DFT results

Formula & Space group & Theory & Remark & Result \\
\hline
YbVO4 & I41/amd & rev-vdW-DF2 & - & cell volume V 314.9 Å³; number of formula units Z 4; volume per atom 13.12 Å³ \\
LaFe5Sn & P63/mmc & GGA-PBE & - & unit-cell volume 445.5 Å³; number of formula units Z 4; volume per atom 15.91 Å³ \\
Li3Hg2In3Te8 & P-4 & r²SCAN & - & volume of the conventional unit cell (16 atoms) 541.4 Å³ \\
TaFe6P4 & P-6m2 & r²SCAN & - & unit-cell volume 128.0 Å³; number of formula units Z 1; volume per atom 11.64 Å³ \\
Ca23Zr4VO32 & Cmmm & r2SCAN0 & - & conventional cell volume 1703 Å³; number of atoms in the cell 120 \\
Al6P2As3Sb & Cm & GGA-PBEsol & - & unit-cell volume (Z = 2) 552.4 Å³ \\
Mn4Co3Ni & P4/mmm & HSE06 & doubtful: the cell isn't fully relaxed & cell volume V (Z = 1) 103.2 Å³; volume per atom 12.90 Å³ \\
NaGaGeSeS3 & P1 & r²SCAN & - & volume of the unit cell (Z = 1) 175.7 Å³ \\
InSnBi & I4mm & GGA-PBEsol & - & volume of the unit cell 165.6 Å³; number of atoms in the cell 6 \\
Ba4SnCl10 & I4/m & PET-MAD-S 1.6 (machine-learned potential) & - & volume of the conventional unit cell (30 atoms) 950.9 Å³ \\
Sm3Tb(PO4)4 & Cm & r²SCAN & - & unit-cell volume (48 atoms) 600.0 Å³; volume per atom 12.50 Å³ \\
pyroxene-type BiGaO3 & - & r²SCAN & - & cell volume 279.6 Å³; number of formula units Z 4; volume per atom 13.98 Å³ \\
CaMg5SnGeO2 & Amm2 & LDA & - & cell volume V 318.6 Å³; number of atoms in the cell 20 \\
Ti4ZnC2P & P-6m2 & r²SCAN & - & volume of the unit cell (Z = 1) 105.4 Å³ \\
C2H6Cd & P21/c & HSE06+D3 & - & unit cell volume 390.5 Å³; number of atoms in the cell 36; volume per atom 10.85 Å³ \\
Pb2(BO3)F & P63/m & r²SCAN & - & cell volume 675.4 Å³; number of atoms in the cell 42 \\